First-principles data

| Crystal | Space group | Theory | Result | observed |
|---|---|---|---|---|
| AgZnPS$_{4}$ | I$\bar{4}$ | PBE | density 3.45 g/cm³; formation energy with respect to competing phases -8 meV atom⁻¹; cohesive energy (E$_{coh}$) 3.14 eV per atom | AgZnPS4 (orthorhombic, Pna21): density 3.829 g/cm³ (calculated from X-ray cell) |
| ZrCl$_{3}$ (zirconium(III) chloride) | C2/m | HSE06+D3 | calculated E$_{g}$ (direct) 1.46 eV; density 3.31 g/cm³; formation energy with respect to competing phases 6 meV atom⁻¹ | ZrCl3 (phase not stated): density 3 g/cm³ (291 K) |